DFT results

CoNiIr in Imm2 by r2SCAN → site-projected magnetic moment of Co 2.08 μB, site-projected magnetic moment of Ni 0.78 μB, site-projected magnetic moment of Ir 0.73 μB
trigonal Cd1 Cl2 Eu1 H2 O2 in P3m1, trigonal by r2SCAN → site-projected magnetic moment of Eu 6.61 μB